Simulation summary

crystal & space group & theory & remark & total spin moment per formula unit [μB] \\
\hline
NaTi$_2$VF$_{11}$ & C2/m, monoclinic & PBE+U & another spin order may be lower & 3.0 \\
Y$_4$Pt$_7$Ga$_6$ & Im-3m, cubic & r2SCAN & - & 0.00 \\
LaReN3 & R-3c & r2SCAN & - & 0.00 \\
TaMoSe4 & Pm & r²SCAN+rVV10 & - & 0.00 \\
Zn$_5$Ga & P-62m, hexagonal & PBEsol & - & 0.00 \\
Co$_2$PdNi$_4$ & R-3m, rhombohedral & PBE & doubtful; another spin order may be lower & 6.32 \\
NbVAu$_{10}$ & C2/m, monoclinic & LDA & not the ground state & 2.36 \\
VAsBr & P3m1 & PBE+D3(BJ) & another spin order may be lower & 0.71 \\